DFT results

- Y4TlS2 (Cmcm): r²SCAN unit cell volume 703.4 Å³, number of atoms in the cell 28
- Mo2ReSSe5 (Cm): r2SCAN+D3(BJ) unit cell volume (Z = 2) 356.9 Å³, volume per atom 19.83 Å³
- Pt3NiSi4 (P21/m): PBEsol unit cell volume 226.1 Å³, number of atoms in the cell 16
- L10 TiRh: r²SCAN unit cell volume (Z = 1) 29.44 Å³
- CsMnBr3 (P63/mmc): r²SCAN (remark: not the ground state) unit cell volume (Z = 2) 333.6 Å³
- LiRh6BP3 (P-6m2): PBE unit cell volume (Z = 1) 145.4 Å³
- TmWO4Br (P-1): r²SCAN unit cell volume 485.8 Å³, number of formula units Z 4
- Al2PAs (R3m): PBE unit cell volume (hexagonal axes) 531.6 Å³, number of formula units Z 6